Simulation summary

With HSE06, we obtain for the Mg-H pair (Mg(Ga)–Hᵢ) in zinc blende gallium arsenide (F4̄3m, #216) (remark: shallow levels aren't counted) a most positive stable charge state of 0 e and a q_min (most negative stable charge) of -2 e.

Calculations on the C-F pair (C(O)–F(O)) in beta-gallium oxide (C2/m, #12) with HSE06 (remark: C_O–F_O(+6) may not be converged; shallow levels aren't counted) yield a most positive stable charge state of 6 e.

Calculations on N on O's site next to Zr on Si's site in α-quartz SiO2 (P3221) with HSE06 (remark: shallow levels aren't counted) yield a most positive stable charge state of 2 e and a q_min (most negative stable charge) of -1 e.

With HSE06, we obtain for a Zn dopant on an Y site in cubic yttrium oxide (Ia3̄, #206) (remark: the host may rearrange around Zn_Y(+2); shallow levels aren't counted) a most positive stable charge state of 2 e.